We ran LDA on tetragonal SnCd3Se2Te2 in P4mm and found that its unit-cell volume (Z = 1) is 201.5 Å³ and its volume per atom is 25.19 Å³. When tetragonal Ti2NiSi in P4/mmm is calculated with r2SCAN, the unit-cell volume is 54.49 Å³ and the number of atoms in the cell is 4. When ZrCoGa in P-62m is calculated with r2SCAN, the unit cell volume (9 atoms) is 139.3 Å³ and the volume per atom is 15.48 Å³. When SrCuBr4 in I4/mcm is calculated with r2SCAN, the conventional cell volume is 713.3 Å³, the number of atoms in the cell is 24 and the volume per atom is 29.72 Å³. When orthorhombic PbZrO3 in Amm2 is calculated with vdW-DF-cx, the unit cell volume (Z = 2) is 145.2 Å³. When cubic CrFe3S4 in P-43m is calculated with PBEsol, the volume of the conventional unit cell (Z = 1) is 129.1 Å³. When hexagonal CaAgBi in P63mc is calculated with r²SCAN+rVV10, the volume of the unit cell is 156.5 Å³ and the number of formula units Z is 2. We ran PBEsol on monoclinic BaLaNiAsO6 in Cm and found that its unit cell volume is 237.5 Å³ and its number of formula units Z is 2. When cubic VCl in Fm-3m is calculated with r2SCAN (remark: not the ground state), the unit cell volume (8 atoms) is 151.9 Å³. When hexagonal V5B12 in P6/mmm is calculated with PBEsol, the conventional cell volume is 129.0 Å³ and the number of atoms in the cell is 17. When cubic RuRh3 in Pm-3m is calculated with PBEsol, the unit cell volume is 53.79 Å³ and the number of atoms in the cell is 4. When orthorhombic CsNpCuS3 in Cmcm is calculated with PBEsol, the unit cell volume is 597.1 Å³, the number of atoms in the cell is 24 and the volume per atom is 24.88 Å³. When TiNbCl in P-3m1 is calculated with vdW-DF-cx, the unit cell volume (Z = 2) is 109.9 Å³. When monoclinic Nb3IrSi4 in Pm is calculated with LDA, the unit cell volume is 116.6 Å³, the number of formula units Z is 1 and the volume per atom is 14.58 Å³. We ran PET-OMat-S (machine-learned potential) on ZrSi3Ge4 in P3m1 and found that its volume of the unit cell is 188.8 Å³ and its number of formula units Z is 1. When orthorhombic MgZn2Be3S6 in Pna21 is calculated with r2SCAN, the volume of the unit cell (48 atoms) is 829.0 Å³. We ran HSE06 on rhombohedral MgHg3S4 in R3m and found that its cell volume V (hexagonal axes, 24 atoms) is 604.7 Å³. We ran SevenNet-0 (machine-learned potential) on Ag3Al in P63/mmc and found that its conventional cell volume (8 atoms) is 138.4 Å³. When trigonal FeNi2 in P-3m1 is calculated with MACE-MPA-0 (machine-learned potential), the conventional cell volume (Z = 1) is 33.84 Å³. We ran r2SCAN on cubic MnRu in Pm-3m and found that its cell volume V (Z = 1) is 26.82 Å³. When tetragonal RaPdHgIn2 in I4mm is calculated with r²SCAN+rVV10, the unit cell volume is 272.0 Å³ and the number of atoms in the cell is 10. When rhombohedral Sn2SeTe in R-3m is calculated with PET-OMat-S (machine-learned potential), the cell volume V (hexagonal axes) is 362.2 Å³ and the number of atoms in the cell is 12. We ran r2SCAN on rock-salt AgBr and found that its unit cell volume (8 atoms) is 193.5 Å³. When tetragonal Rh2CuAl3 in P4/mmm is calculated with optB88-vdW, the volume of the conventional unit cell (6 atoms) is 82.18 Å³ and the volume per atom is 13.70 Å³. When trigonal In2GaScP4 in P3m1 is calculated with MACE-MPA-0+D3(BJ) (machine-learned potential), the unit cell volume is 195.3 Å³ and the number of atoms in the cell is 8. We ran PBEsol on monoclinic AuAl in P21/m and found that its unit cell volume is 135.0 Å³ and its number of atoms in the cell is 8. When trigonal K2ZnSnBi2 in P3m1 is calculated with optB86b-vdW, the conventional cell volume is 228.1 Å³ and the number of atoms in the cell is 6. When tetragonal TbCo9Si4 in I4/mcm is calculated with r2SCAN, the unit cell volume (56 atoms) is 674.8 Å³. When Pb2ZrTiO6 in Fm-3m is calculated with LDA, the conventional cell volume is 508.5 Å³ and the number of atoms in the cell is 40. When hexagonal Mg3Y3AuSi2 in P-62m is calculated with r2SCAN, the unit cell volume (9 atoms) is 194.5 Å³. We ran HSE06 on trigonal Ba3In3Ge2TaO14 in P3 and found that its volume of the conventional unit cell is 363.6 Å³ and its number of atoms in the cell is 23. When tetragonal Ca2ZnN2 in I4/mmm is calculated with MACE-MPA-0 (machine-learned potential), the volume of the unit cell (10 atoms) is 162.6 Å³.